First-principles data

Task: estimate the r2SCAN+rVV10 result for Pm-3m SrHg(110) on Cmc21 ZrGeTe4(010).
Answer: shortest distance across 3.19 Å and interface dipole -1.22 eV

Q: What does r2SCAN give for orthorhombic Hf2 Ti1 in Pnma, No. 62?
A: The formation energy is 0.02 eV/atom.

Q: What does r2SCAN with HSE06 band edges give for F incorporated on the S sublattice in skutterudite Ge3Ir2S3 (at (0.03, 0.19, 0.83), Wyckoff 18f, defect E_form minimized over allowed chemical potentials) (remark: further charges may be stable)?
A: The formation energy with Fermi level at valence band top (charge +1) is 1.09 eV, the formation energy with Fermi level at valence band top (charge 0) is 2.12 eV, the formation energy with Fermi level at valence band top (charge -1) is 2.94 eV and the formation energy with Fermi level at valence band top (charge -3) is 6.26 eV.

Q: What does r2SCAN with HSE06 band edges give for an O interstitial in rhombohedral B6 O18 Sr7 Zr1 in R-3, No. 148 (optimal growth conditions for forming the defect) (remark: further charges may be stable)?
A: The formation energy with Fermi level at valence band top (charge 0) is 2.30 eV, the formation energy with Fermi level at valence band top (charge -1) is 4.48 eV and the formation energy with Fermi level at valence band top (charge -2) is 7.16 eV.

Q: What does r2SCAN give for hexagonal CsMgCl3?
A: The density is 3.07 g/cm³, the energy above competing phases is -31 meV/atom and the cohesive energy is 3.54 eV/atom.
In experiments on it, the density is 3.09 g/cm³ (hexagonal, CsNiCl3 type, single crystal, X-ray density).

Q: What does DD-RSH-CAM give for an O-site vacancy in orthorhombic Al2Mo3O12 (Wyckoff position 8d at (0.24, 0.18, 0.49))?
A: The transition level above valence band (+2/+1) is 3.58 eV, the transition level below conduction band (+2/+1) is 3.89 eV, the transition level above valence band (+1/0) is 5.86 eV and the transition level below conduction band (+1/0) is 1.61 eV.

Task: estimate the r2SCAN0 result for tetragonal Na1 O10 Te4 Y1 in P42/nbc, No. 133 (r2SCAN-optimized structure).
Answer: theoretical band gap 5.54 eV

Q: What does r2SCAN give for Li8Ta2O9 in P-1?
A: The static dielectric constant is 16.6.

Q: What does r2SCAN give for Lu2Mo3O12 in C2/c?
A: The mean Bader basin volume (Lu) is 11.6 Å³, the mean Bader basin volume (Mo) is 9.5 Å³ and the mean Bader basin volume (O) is 13.8 Å³.

Task: estimate the r2SCAN result for a neutral Si-site vacancy in fluorite-type NiSi2 (24 atoms/cell).
Answer: density of states within about 0.4 eV of the Fermi level 0.233 states/eV per atom

Q: What does r2SCAN give for orthorhombic Cu2 Li1 P1 S4 in Pmn21, No. 31?
A: The density is 3.40 g/cm³, the energy above competing phases is -7 meV/atom and the cohesive energy is 3.69 eV/atom.

Task: estimate the r2SCAN result for rhombohedral Pd1 Pt3 Sb8 in R-3, No. 148.
Answer: interband ε2 (0.5 eV) 8.1, interband ε2 (0.75 eV) 18, interband ε2 (1 eV) 23, interband ε2 (1.25 eV) 19, interband ε2 (1.5 eV) 29 and interband ε2 (2 eV) 35

Q: What does r2SCAN give for amorphous Co73B22Zr5 (remark: a learned potential made the glass)?
A: The density is 8.173 g/cm³ and the formation energy is -0.024 eV/atom.

Q: What does r2SCAN+rVV10 give for amorphous Ti56Ta25Bi19 oxide (remark: a learned potential made the glass)?
A: The harmonic heat capacity (500 K) is 0.465 J/(g K) and the harmonic heat capacity (600 K) is 0.482 J/(g K).

Q: What does r2SCAN+rVV10 with HSE06 band edges give for Te incorporated on the Bi sublattice in hexagonal Ag1 Bi1 Ca1 in P63mc, No. 186 (optimal growth conditions for forming the defect)?
A: The formation energy with Fermi level in mid gap is 1.66 eV.

Q: What does r2SCAN give for tetragonal Cd2 O1 Se1 in I-42d, No. 122?
A: The net magnetic moment is 0.00 μB/atom.

Task: estimate the r2SCAN result for tetragonal Au2 Sc1 Zn4 in P42/mnm, No. 136.
Answer: states at Fermi level with spin-orbit coupling 0.33 per eV per atom

Task: estimate the r2SCAN result for orthorhombic Ca6 Pd2 Sn1 in Immm, No. 71.
Answer: states at Fermi level with spin-orbit coupling 0.42 per eV per atom

Q: What does r2SCAN give for a (11-20)-oriented rhombohedral In2 O6 Sn1 Zn1 surface in R3, No. 146 (outermost layer O, subsurface O, O and ZnIn2Sn, from the bulk band edges)?
A: The surface ionization energy is 7.74 eV.

Q: What does AM05 give for RbLiPtF6 in P312?
A: The lowest optical phonon at the zone centre (negative if imaginary) is 59.47 cm⁻¹.

Q: What does r2SCAN give for W2Mo2Si5Ge3 in I4mm?
A: The volume is 14.0 Å³/atom.

Task: estimate the r2SCAN result for monoclinic Na3 Np1 O6 Sr2 in C2/m, No. 12.
Answer: energy above hull 17 meV/atom, cohesive energy 5.02 eV/atom, density 5.26 g/cm³ and formation energy with spin-orbit coupling -2.684 eV/atom

Q: What does r2SCAN+rVV10 give for the Sc3InN (111)/AlN (0001)A interface?
A: The shortest distance across is 2.02 Å and the interface dipole is -1.17 eV.

Q: What does r2SCAN give for tetragonal C1 Co1 Tb1 in P42/mmc, No. 131?
A: The volume is 15.4 Å³/atom.